Task: estimate the Stillinger-Weber (force field) result for CdZnSSe in Pmm2, #25.
Answer: volume of the unit cell 95.00 Å³ and number of formula units Z 1

Q: What does r2SCAN+rVV10 give for CsAlTi2O6 in I41/a?
A: The volume of the unit cell is 2917 Å³, the number of atoms in the cell is 160 and the volume per atom is 18.23 Å³.

Task: estimate the r2SCAN+rVV10 result for HgMnCl4 in R-3m.
Answer: volume of the unit cell (hexagonal axes) 432.2 Å³ and number of formula units Z 3

Task: estimate the PET-OMAD-S (machine-learned potential) result for GaVO4 in Cmcm, #63.
Answer: volume of the unit cell 276.0 Å³ and number of formula units Z 4

Q: What does PBEsol give for Nb11Mo in Cmmm, #65?
A: The volume of the unit cell is 414.9 Å³, the number of formula units Z is 2 and the volume per atom is 17.29 Å³.

Q: What does rVV10 give for C2H6Zn in P21/c, #14?
A: The volume of the unit cell is 345.2 Å³ and the number of atoms in the cell is 36.

Task: estimate the r2SCAN result for Ti3TaAl2C2 in P3m1.
Answer: volume of the unit cell 111.4 Å³ and number of formula units Z 1

Q: What does SevenNet-l3i5+D3(BJ) (machine-learned potential) give for rutile SnO2 in P42/mnm, #136?
A: The volume of the unit cell is 74.42 Å³ and the number of atoms in the cell is 6.

Q: What does PET-OMat-S (machine-learned potential) give for MoAs2 in Pa-3, #205?
A: The volume of the unit cell (12 atoms) is 250.1 Å³ and the volume per atom is 20.84 Å³.

Q: What does PBE give for monoclinic InGaO3 in C2/m?
A: The volume of the unit cell (20 atoms) is 240.4 Å³.

Task: estimate the PET-MAD-S 1.6+D3(BJ) (machine-learned potential) result for Ba2AgSb in Fm-3m, #225.
Answer: volume of the unit cell 564.0 Å³ and number of atoms in the cell 16

Q: What does PBEsol give for InGeSb in Cm, #8?
A: The volume of the unit cell (Z = 2) is 142.3 Å³ and the volume per atom is 23.72 Å³.

Task: estimate the r2SCAN+D3(BJ) result for CdHg5S2Se4 in P1, #1.
Answer: volume of the unit cell (12 atoms) 333.1 Å³ and volume per atom 27.75 Å³

Task: estimate the HSE06 result for ordered Cs0.75Na0.25Te in Immm, #71.
Answer: volume of the unit cell (16 atoms) 796.0 Å³ and volume per atom 49.75 Å³

Q: What does r2SCAN give for ZrNiBi in F-43m?
A: The volume of the unit cell (Z = 4) is 243.0 Å³.

Task: estimate the rVV10 result for SnMoS3Te in P3m1, #156.
Answer: volume of the unit cell 143.7 Å³, number of formula units Z 1 and volume per atom 23.95 Å³